Computed values

According to DFT-r2SCAN, monoclinic disodium hydrogen phosphate (Na2HPO4) in P21/c (at T = 300 K) has a median free path (heat carriers) of 3.6 nm, a median speed (heat carriers) of 2.4 km/s and a median lifetime (heat carriers) of 1.6 ps.
At the r²SCAN+rVV10 level, orthorhombic Ba3OTe2 in Pnma (at T = 600 K) shows a median free path (heat carriers) of 8.3 nm, a median speed (heat carriers) of 1.5 km/s and a median lifetime (heat carriers) of 5.4 ps.
At the r²SCAN+rVV10 level, triclinic TeSe3O in P1 (at T = 300 K) shows a median free path (heat carriers) of 14 nm, a median speed (heat carriers) of 1.5 km/s and a median lifetime (heat carriers) of 8.3 ps.
According to r²SCAN+rVV10, monoclinic Hf2MnTl2Se6 in C2/m (at T = 300 K) has a median free path (heat carriers) of 16 nm, a median speed (heat carriers) of 1.6 km/s and a median lifetime (heat carriers) of 11 ps.
At the DFT-r2SCAN level, tetragonal SnTiO4 in I-4m2 (at T = 600 K) shows a median free path (heat carriers) of 7.6 nm, a median speed (heat carriers) of 3.3 km/s and a median lifetime (heat carriers) of 1.9 ps.
At the DFT-r2SCAN level, tetragonal GaInCu2S4 in I-42m (at T = 300 K) shows a median free path (heat carriers) of 160 nm, a median speed (heat carriers) of 2.5 km/s and a median lifetime (heat carriers) of 67 ps.
According to DFT-r2SCAN, hexagonal GaMn3 (at T = 300 K) has a median free path (heat carriers) of 14 nm, a median speed (heat carriers) of 1.9 km/s and a median lifetime (heat carriers) of 7.4 ps.
At the DFT-r2SCAN level, tetragonal strontium metatantalate (SrTa2O6) in P4/mmm (at T = 600 K) shows a median free path (heat carriers) of 3.3 nm, a median speed (heat carriers) of 3.5 km/s and a median lifetime (heat carriers) of 0.99 ps.
At the DFT-r2SCAN level, monoclinic Pt2CuCa7O12 in C2 (at T = 600 K) shows a median free path (heat carriers) of 9.6 nm, a median speed (heat carriers) of 3.1 km/s and a median lifetime (heat carriers) of 2.4 ps.
According to r²SCAN+rVV10, MgAl2Se2S2 in R-3m (at 600 K) has a median free path (heat carriers) of 27 nm, a median speed (heat carriers) of 2.7 km/s and a median lifetime (heat carriers) of 8.9 ps.
At the DFT-r2SCAN level, monoclinic Cr5KS8 in C2/m (at T = 300 K) shows a median free path (heat carriers) of 11 nm, a median speed (heat carriers) of 2.6 km/s and a median lifetime (heat carriers) of 4.8 ps.
According to r²SCAN+rVV10, triclinic Re3TlSe4Cl2 in P-1 (at T = 300 K) has a median free path (heat carriers) of 14 nm, a median speed (heat carriers) of 1.3 km/s and a median lifetime (heat carriers) of 10 ps.
According to r²SCAN+rVV10, Cd5TeS4 in I-4m2 (at 300 K) has a median free path (heat carriers) of 30 nm, a median speed (heat carriers) of 1.5 km/s and a median lifetime (heat carriers) of 19 ps.
According to DFT-r2SCAN, G-lanthanum disilicate in P21/c (at T = 600 K) has a median free path (heat carriers) of 3.0 nm, a median speed (heat carriers) of 2.1 km/s and a median lifetime (heat carriers) of 1.3 ps.
At the DFT-r2SCAN level, Ga2Al4O9 in P-3c1 (at 600 K) shows a median free path (heat carriers) of 31 nm, a median speed (heat carriers) of 5.1 km/s and a median lifetime (heat carriers) of 5.0 ps.
According to DFT-r2SCAN, monoclinic Mg5CuO6 in C2/m (at T = 300 K) has a median free path (heat carriers) of 52 nm, a median speed (heat carriers) of 5.2 km/s and a median lifetime (heat carriers) of 9.8 ps.
At the DFT-r2SCAN level, HfRuTe in F-43m (at 600 K) shows a median free path (heat carriers) of 23 nm, a median speed (heat carriers) of 2.4 km/s and a median lifetime (heat carriers) of 8.0 ps.
According to r²SCAN+U, β-ferrous sulfate (at T = 300 K) has a median free path (heat carriers) of 10 nm, a median speed (heat carriers) of 3.0 km/s and a median lifetime (heat carriers) of 3.4 ps.
According to DFT-r2SCAN, monoclinic EuSbO4 in P21/c (at T = 600 K) has a median free path (heat carriers) of 14 nm, a median speed (heat carriers) of 2.9 km/s and a median lifetime (heat carriers) of 4.8 ps.
According to r²SCAN+rVV10, monoclinic BaAs2P in C2/m (at T = 600 K) has a median free path (heat carriers) of 13 nm, a median speed (heat carriers) of 2.0 km/s and a median lifetime (heat carriers) of 5.6 ps.
According to DFT-r2SCAN, hexagonal Al5C3N in P63/mmc (at T = 600 K) has a median free path (heat carriers) of 6.9 nm, a median speed (heat carriers) of 5.2 km/s and a median lifetime (heat carriers) of 1.5 ps.
According to r²SCAN+rVV10, hexagonal lanthanum chloride in P63/m (at T = 600 K) has a median free path (heat carriers) of 8.8 nm, a median speed (heat carriers) of 2.1 km/s and a median lifetime (heat carriers) of 3.4 ps.
At the r²SCAN+U level, rhombohedral MnMgBi2O6 in R3 (at T = 300 K) shows a median free path (heat carriers) of 60 nm, a median speed (heat carriers) of 2.6 km/s and a median lifetime (heat carriers) of 21 ps.
According to r²SCAN+rVV10, triclinic Ge2S5 in P-1 (at T = 300 K) has a median free path (heat carriers) of 23 nm, a median speed (heat carriers) of 1.6 km/s and a median lifetime (heat carriers) of 13 ps.